Calculated properties

Q: What does SevenNet-l3i5 (machine-learned potential) give for FeZrN2Cl (space group F222)?
A: The cell volume V (Z = 4) is 310.9 Å³.

Task: estimate the DFT-r2SCAN result for α′-Ag3In.
Answer: unit cell volume (4 atoms) 73.60 Å³

Task: estimate the Stillinger-Weber (force field) result for CdZnS2 (space group P3m1).
Answer: volume of the conventional unit cell 88.64 Å³, number of formula units Z 1 and volume per atom 22.16 Å³

Task: estimate the DFT-PBEsol result for the titanium tantalum carbide TiTaC (space group Imma).
Answer: volume of the conventional unit cell (Z = 8) 316.4 Å³

Q: What does DFT-HSE06 give for the barium chromium titanium oxide Ba2Cr2Ti4O13 (space group C2/m)?
A: The volume of the conventional unit cell (42 atoms) is 524.2 Å³.

Task: estimate the DFT-PBEsol result for W3Au intermetallic (space group Pm-3n).
Answer: volume of the unit cell (Z = 2) 126.6 Å³ and volume per atom 15.82 Å³

Task: estimate the DFT-PBEsol result for the cesium rubidium magnesium chloride CsRb2MgCl5 (space group Immm).
Answer: volume of the unit cell (Z = 2) 555.6 Å³ and volume per atom 30.87 Å³

Q: What does Stillinger-Weber (force field) give for wurtzite cadmium(II) telluride (space group P63mc)?
A: The conventional cell volume (Z = 2) is 135.9 Å³.

Q: What does DFT-r2SCAN give for HfZrSn intermetallic (space group Pnma)?
A: The unit-cell volume is 262.9 Å³, the number of formula units Z is 4 and the volume per atom is 21.91 Å³.

Task: estimate the DFT-PBE result for trirutile zinc tantalate.
Answer: volume of the conventional unit cell (18 atoms) 213.1 Å³

Q: What does DFT-PBE give for the scandium indium nitride Sc2InN3 (space group P-3m1)?
A: The volume of the unit cell (Z = 1) is 71.96 Å³ and the volume per atom is 11.99 Å³.

Q: What does SCAN give for Na2Ca2SbBi (space group P4mm)?
A: The unit cell volume is 212.9 Å³ and the number of formula units Z is 1.